DFT results

tetragonal intermetallic HfRhIn₅ (space group P4/mmm)
functional: r²SCAN
Im ε_inter at ħω = 3 eV: 17
Im ε_inter at ħω = 5 eV: 8.0

trigonal intermetallic Ba₃Pd₂Ag₂Zn₄ (space group P3̄m1)
functional: r²SCAN
Im ε_inter at ħω = 3 eV: 7.8
Im ε_inter at ħω = 5 eV: 2.2

hexagonal intermetallic Nb₅CuSn₃ (space group P6₃/mcm)
functional: r²SCAN
Im ε_inter at ħω = 0.5 eV: 72
Im ε_inter at ħω = 0.75 eV: 50
Im ε_inter at ħω = 1 eV: 40
Im ε_inter at ħω = 1.25 eV: 33
Im ε_inter at ħω = 1.5 eV: 25
Im ε_inter at ħω = 2 eV: 20

rhombohedral intermetallic Pd₂PtBi₂ (space group R3̄m)
functional: r²SCAN
Im ε_inter at ħω = 3 eV: 12
Im ε_inter at ħω = 5 eV: 6.8

orthorhombic Nb₂NiSeS₄ (space group Cmcm)
functional: r²SCAN+rVV10
Im ε_inter at ħω = 3 eV: 6.6
Im ε_inter at ħω = 5 eV: 10

monoclinic RbAgHfTeSeS (space group P2₁/m)
functional: r²SCAN+rVV10
Im ε_inter at ħω = 0.5 eV: 0.62
Im ε_inter at ħω = 0.75 eV: 0.29
Im ε_inter at ħω = 1 eV: 0.33
Im ε_inter at ħω = 1.25 eV: 0.40
Im ε_inter at ħω = 1.5 eV: 0.87
Im ε_inter at ħω = 2 eV: 1.8

Nb3FeB7 (space group Cmcm)
functional: r²SCAN
Im ε_inter at ħω = 0.5 eV: 86
Im ε_inter at ħω = 0.75 eV: 76
Im ε_inter at ħω = 1 eV: 68
Im ε_inter at ħω = 1.25 eV: 49
Im ε_inter at ħω = 1.5 eV: 36
Im ε_inter at ħω = 2 eV: 23

Ti2VRu3 (space group P4/mmm)
functional: r²SCAN
Im ε_inter at ħω = 3 eV: 30
Im ε_inter at ħω = 5 eV: 14